Calculated properties

Crystal & Symmetry & Theory & Remark & Net magnetic moment [μB per formula unit] \\
\hline
orthorhombic NiSi$_2$O$_5$ & Pbcm & r2SCAN+U & - & 0.00 \\
tetragonal MnI$_2$ & I$\bar{4}$2d & r2SCAN+U & - & 0.00 \\
Sc5Hf5Ge6 & Amm2 & r2SCAN+rVV10 & - & 0.00 \\
cubic Os$_3$Sn$_7$ & Im$\bar{3}$m & r2SCAN & - & 0.00 \\
orthorhombic Li$_2$CuZnF$_8$ & Cmmm & r2SCAN & - & 2.26 \\
orthorhombic FeCo$_2$Rh & Pmm2 & v2-sregTM & not the ground state & 6.84 \\
C15b ZrNi$_5$ & - & revPBE & - & 0.71 \\
monoclinic KCo$_2$O$_3$ & P2$_1$ & r2SCAN+U & - & 0.00 \\
monoclinic Sr$_{10}$As$_2$Se$_7$ & P2$_1$/c & r2SCAN & - & 0.00 \\
orthorhombic Rb$_2$MnBr$_2$Cl$_2$ & Immm & r2SCAN+U+rVV10 & - & 0.00 \\
tetragonal FeIr$_9$Cu$_2$ & P4/mmm & SOGGA & another spin order may be lower & 2.73 \\
Ba2AsS3I & Pnma & r2SCAN+rVV10 & - & 0.00 \\
double perovskite Cs$_2$NaScF$_6$ & - & r2SCAN & - & 0.00 \\
trigonal GaSeCl & P$\bar{3}$m1 & HSE06+D3 & - & 0.00 \\
CrS2 & P-3m1 & LDA & - & 2.06 \\
orthorhombic Sr$_4$GaON$_3$ & Pbca & r2SCAN & - & 0.00 \\
Cs3LiBS4 & C2/m & PBE & - & 0.00 \\
tetragonal K$_2$MgCl$_4$ & I4/mmm & r2SCAN+rVV10 & - & 0.00 \\
tetragonal Fe$_2$RhAl & P4/mmm & PBE & another spin order may be lower & 4.54 \\
trigonal Ta$_3$Co$_2$Mo$_4$ & P$\bar{3}$m1 & optB88-vdW & another spin order may be lower & 3.21 \\
FePt2Ni & I-4m2 & PBEsol+SOC & another spin order may be lower & 4.19 \\
rhombohedral Ti$_4$CrC$_2$N$_3$ & R3m & r2SCAN & another spin order may be lower & 2.06 \\
monoclinic Mg$_2$Al$_2$O$_5$ & P2$_1$ & r2SCAN & - & 0.00 \\
rhombohedral Sr$_3$Mn$_2$O$_8$ & R$\bar{3}$m & HSE06 & other calculations of this phase find no net moment & 4.00 \\
monoclinic Mn$_2$Te$_3$Se & Pm & r2SCAN+rVV10 & - & 6.27 \\
monoclinic YIrO$_4$ & P2/c & r2SCAN & - & 0.00 \\
orthorhombic ReFeNi$_2$ & Pmma & r2SCAN & - & 2.39 \\
tetragonal Rb$_2$MgHgBr$_6$ & P4/m & r2SCAN & - & 0.00 \\
trigonal Li$_5$Cu$_2$C$_{12}$ & P$\bar{3}$m1 & PBE & - & 0.00 \\
triclinic BaTi$_2$O$_4$ & P$\bar{1}$ & r2SCAN+U & - & 0.00 \\
tetragonal Sc$_3$PtMn$_2$ & P4/mmm & HSE06 & another spin order may be lower & 7.59 \\
KYbW2O8 & C2/c & vdW-DF2 & in its own antiferromagnetic order & 0.00 \\